Computed values

| crystal | space group | functional | basal-plane ρλ [10⁻¹⁶ Ω m²] | ρλ along the c-axis [10⁻¹⁶ Ω m²] | Poisson's ratio (Hill) | longitudinal acoustic velocity (polycrystalline average) [km s⁻¹] | transverse acoustic velocity v$_{T}$ in polycrystalline form [km s⁻¹] | Debye temperature derived from elastic moduli [K] |
|---|---|---|---|---|---|---|---|---|
| Y$_{2}$MoAl$_{3}$ | R$\bar{3}$m | DFT-PBEsol | 17.87 | 16.30 | 0.247 | 5.991 | 3.473 | 425.5 |
| Ba$_{2}$ZnCu | P4/mmm | DFT-PBEsol | 10.49 | 11.08 | 0.258 | 2.857 | 1.631 | 173.4 |